DFT results

According to DFT-r2SCAN, Al2Cd2S6Zn [P1] has a density of 3.494 g/cm³, a mean distance to the nearest neighbour of 2.298 Å, a lattice constant a of 6.844 Å, a lattice constant b of 6.866 Å, a lattice constant c of 7.361 Å and a mean distance from the S site to its first shell of neighbours of 2.390 Å. At the DFT-r2SCAN level, a dilute Si impurity in Co2S6Ta9 [P-62m] (remark: it replaces Co) shows a heat of solution at saturation of 0.17 eV and a change of volume of 0.9 Å³ per solute atom. According to DFT-r2SCAN, MgN16Y7Zr8 [P-1] has a net moment of 0.0 μB/atom. At the r²SCAN+rVV10 level, AlKNa2P2 [Ibam] shows an energy above hull of 67 meV/atom, a cohesive energy of 2.94 eV/atom and a density of 1.94 g/cm³. According to DFT-r2SCAN, CeNp3O8 [Cmmm] has a nearest neighbours (Np–O) of 2.34 Å and a nearest neighbours (Ce–O) of 2.36 Å. According to DFT-r2SCAN, ZrPt3 on ZnS(001) has an interface energy of 1.12 J/m². According to r²SCAN+rVV10, AlCa3N3 [P21/c] has a volume of 14 Å³/atom. At the r²SCAN+rVV10 level, La3N2 [P-3m1] shows an elastic constant (C11) of 130 GPa, an elastic constant (C12) of 46.4 GPa, an elastic constant (C13) of 29.3 GPa and an elastic constant (C33) of 98.9 GPa.